Computed values

VNb₂O₄ in Pnnm, no. 58
functional: HSE06, on the structure from r²SCAN+U, of the electrons alone, at long wavelengths
n_HSE06: 3.068
optical birefringence from the HSE06 hybrid functional: 1.167

PtPdSr₂ in P4/mmm, no. 123
functional: r²SCAN
Sr–Pt nearest-neighbor distance: 3.16 Å
Sr–Pd nearest-neighbor distance: 3.21 Å

ZnTlLiBr₄ in P2₁/m, no. 11
functional: r²SCAN+rVV10
E above hull: 34 meV/atom
cohesive energy: 2.83 eV/atom
ρ: 4.96 g cm⁻³
spin-orbit-corrected formation energy per atom: -1.150 eV/atom

ZrInAg₃Te₄ in P4̄3m, no. 215
functional: r²SCAN+rVV10
slope of Eg versus pressure: -156 meV/GPa
calculated dE_g/d ln V: 4.93 eV
calculated derivative of the smallest direct gap with respect to ln V: 4.86 eV
K: 31.6 GPa